| crystal | symmetry | system | theory | remark | result |
|---|---|---|---|---|---|
| MnIr$_{3}$Al$_{2}$ | No. 164 | at 5 GPa | PET-OMat-S (machine-learned potential) | - | average volume per atom 14 Å3/atom |
| AcNpO$_{5}$ | No. 71 | - | r2SCAN shifted to the HSE06 gap+SOC | - | index of refraction along a at a wavelength of 589 nm 2.16; RI at 589 nm (along b) 2.10; refractive index along the c axis at 589 nm 2.09 |
| Ni$_{2}$ZrTe$_{3}$ | No. 12 | - | DFT-r2SCAN | - | theoretical E$_{gap}$ with SO coupling 0.00 eV |
| TaAg$_{2}$Cu$_{3}$ | No. 99 | - | PET-MAD-S 1.6 (machine-learned potential) | - | average volume per atom 14 Å3/atom |
| KPbVO$_{5}$ | No. 15 | - | DFT-r2SCAN | - | E(VB) − E(VB−1) 0.03 eV |
| CuScSnS$_{3}$ | No. 11 | - | DFT-r2SCAN | - | S 3p PDOS per atom integrated over occupied states 4.8; S 3p-band center vs. VBM (occupied states) -3.49 eV |
| NiAs-type MgTe | No. 194 | Te vacancy | r2SCAN+rVV10 with HSE06 band edges | further charges may be stable | unpaired electron count at charge +2 0.00; unpaired electron count at charge +1 1 |
| NbW$_{3}$(PO$_{4}$)$_{6}$ | No. 1 | - | r2SCAN+U | - | net magnetic moment μ 0.1 μB/atom |
| FeInTeO6 | P42nm | - | r2SCAN+U | - | Fe 3d PDOS per atom integrated over occupied states 5.6; Fe 3d-band center vs. VBM (occupied states) -5.88 eV; In 5s PDOS per atom integrated over occupied states 0.5; In 5s-band center vs. VBM (occupied states) -5.47 eV; In 5p PDOS per atom integrated over occupied states 0.7; In 5p-band center vs. VBM (occupied states) -3.85 eV |
| LiCaTiF$_{6}$ | No. 9 | - | DFT-HSE06 | - | magnitude of the largest Ti magnetic moment within atomic spheres 0.71 Bohr magnetons |
| Na2Cr2SnSe6 | C2/m | - | r2SCAN+SOC | - | anisotropy constant K 0.10 MJ/m³; magnetocrystalline energy 0.081 meV per magnetic atom |
| La$_{2}$YSbO$_{7}$ | No. 74 | mobile electrons | r2SCAN+SOC | - | Seebeck coefficient at 600 K and a carrier concentration of 1e+18 cm⁻³ -507 μV/K; Seebeck coefficient at 600 K and a carrier concentration of 1e+19 cm⁻³ -311 μV/K; Seebeck coefficient at 600 K and a carrier concentration of 1e+20 cm⁻³ -135 μV/K; Seebeck coefficient at 600 K and a carrier concentration of 1e+21 cm⁻³ -34 μV/K |
| LaPt$_{2}$Ga | No. 62 | - | DFT-r2SCAN | - | average volume of lanthanum atoms by Bader partitioning 20.2 Å3; average volume of platinum atoms by Bader partitioning 23.0 Å3; average volume of gallium atoms by Bader partitioning 13.2 Å3 |
| BiAuO$_{3}$ | No. 62 | at 300 K | r2SCAN+rVV10 | - | median group speed of heat-carrying modes in the direction of best heat conduction 1.7 km s⁻¹; median τ of heat-carrying phonons along the κ$_{max}$ direction 14 ps |
| Cu3VSeS3 | R3m | - | DFT-r2SCAN | - | Frohlich constant for electrons 0.178; electron polaron stabilization energy 7.3 meV; effective mass of the electron polaron 1.9 mₑ; hole Fröhlich parameter α$_{h}$ 0.116; polaron binding energy for holes 4.8 meV; polaron mass for holes 0.81 mₑ |
| Li$_{2}$AgPaS$_{4}$ | No. 10 | - | DFT-r2SCAN | - | electron DOS effective mass 11 mₑ; effective density of states at the conduction band edge at 300 K 9.7e+20 cm⁻³; splitting between the lowest and second-lowest conduction bands 0.13 eV; effective mass of holes 0.57 mₑ; density of states effective mass of holes 0.70 mₑ; effective density of states for holes at T = 300 K 1.5e+19 cm⁻³ |
| SrMo0.75Ge0.25O3 | P4/mmm | random alloy | DFT-HSE06 | - | theoretical bandgap 1.0 eV |
| 1T-HfSe$_{2}$ | No. 164 | interstitial Li | r2SCAN+rVV10 with HSE06 band edges | - | ε(+1/0) − E$_{v}$ 1.14 eV; E$_{c}$ − ε(+1/0) 0.01 eV |
| ZrPt$_{6}$Zn$_{5}$ | No. 12 | neutral Zr-on-Pt antisite (next to 4 Pt, 7 Zn and 1 Zr), 36-atom cell | DFT-r2SCAN | - | near-Fermi-level density of states (DOS, window half-width ≈ 0.4 eV) 0.296 states/eV per atom |
| Y$_{3}$MgGa | No. 63 | - | DFT-r2SCAN | - | heat of formation -0.3 eV atom⁻¹ |
| RaMn2O(PO4)2 | C2 | - | r2SCAN+U | - | electron DOS effective mass 15 mₑ; effective density of states at the conduction band edge at 300 K 1.4e+21 cm⁻³; ΔE to next CB (same spin) 0.56 eV; exchange splitting between the conduction band minima of the two spin channels 1.84 eV; effective mass of holes 21 mₑ; density of states effective mass of holes 9.0 mₑ |
| TiVWFe7Co2 | Cm | - | DFT-r2SCAN | doubtful: it includes the strain energy of another functional's geometry | energy relative to the composition-weighted average of TiVWCo$_{9}$ and TiVWFe$_{9}$ in their R3m forms -19.25 meV/atom |
| Ag$_{3}$VO$_{4}$ | No. 62 | - | DFT-HSE06 | - | theoretical bandgap 2.4 eV |
| Rh7Ir2 | P-31m | - | DFT-r2SCAN | - | real part ε$_{1}$ of the complex permittivity for 633 nm light -37; Im(ε) at 633 nm 37 |